Calculated properties

Pb3Zn3WO6(PO4)2 (#150) by r²SCAN => highest polar longitudinal frequency 1105 cm-1
Ni3FeSe4 (#215) by r2SCAN+U and HSE06 => highest polar longitudinal frequency 286 cm-1
MgAl10O16 (#160) by r²SCAN => highest polar longitudinal frequency 927 cm-1
Pd(O2)F2 (#2) by r2SCAN and r2SCAN+rVV10 => highest polar longitudinal frequency 1171 cm-1
MgAl2SnO6 (#146) by r²SCAN => highest polar longitudinal frequency 794 cm-1
Sr-åkermanite (strontium magnesium disilicate) (#113) by r²SCAN => highest polar longitudinal frequency 1076 cm-1
strontium orthosilicate (#70) by r²SCAN => highest polar longitudinal frequency 969 cm-1
CoGaTeO6 (#102) by r2SCAN+U => highest polar longitudinal frequency 787 cm-1
Sc6IrO12 (R-3) by r2SCAN and HSE06 => highest polar longitudinal frequency 770 cm-1
DyNiSb (#216) by r²SCAN => highest polar longitudinal frequency 189 cm-1
bismuth triselenide (#11) by r2SCAN and r2SCAN+rVV10 => highest polar longitudinal frequency 187 cm-1
Cu2Mg(PO4)2 (P1) by r2SCAN and HSE06 => highest polar longitudinal frequency 1203 cm-1
matlockite (PbClF) (P4/nmm) by r²SCAN => highest polar longitudinal frequency 352 cm-1
cobalt(II) thiocyanate (#12) by r2SCAN+rVV10 and PBEsol+U => highest polar longitudinal frequency 2198 cm-1
PNF2 (#36) by r2SCAN and r2SCAN+rVV10 => highest polar longitudinal frequency 1482 cm-1
InCrTeO6 (#163) by r2SCAN+U and HSE06 => highest polar longitudinal frequency 749 cm-1